First-principles data

formula  space group  theory  result
MgZn$_4$S$_4$Se  Imm2  PET-MAD-S 1.6 (machine-learned potential)  minimum optical phonon frequency ω$_{min}$ at the Γ point (imaginary modes negative) 58.78 cm-1
LaCu$_2$GaSi  I4mm  r2SCAN  electronic DOS at the Fermi energy 0.37 per eV per atom